Simulation summary

r²SCAN and r²SCAN+rVV10 predicts that Na4HgP2 (R-3m) has a static relative permittivity of 8.6.